Simulation summary

crystal; symmetry; system; method; remark; cross-section at the first peak of the O K edge by the Bethe-Salpeter equation [Mb]
CuNbO3; C2/m; element: O, site: O2; the Bethe-Salpeter equation for an X-ray absorption spectrum (on r2SCAN's bands); at one of O's 4 sites; 3.18